DFT results

Crystal, Space group, Functional, Result
CsRbGeBr₄, "I4mm, #107", r2SCAN+rVV10, first-neighbor distance r(Ge–Br) 2.72 Å; first-neighbor distance r(Rb–Br) 3.42 Å; first-neighbor distance r(Cs–Br) 3.51 Å
Na₂Ti₆O₁₃ (sodium hexatitanate), "C2/m, #12", r2SCAN, electron effective mass at 2° from the a axis 5.2 m₀; electron effective mass along [010] 8.7 m₀
Y₂Pt₉Al₁₆, "Immm, #71", r2SCAN, volume 16.6 Å^3/atom
RbCdZrF₇, "Cmcm, #63", r2SCAN, splitting of the top two valence bands 0.00 eV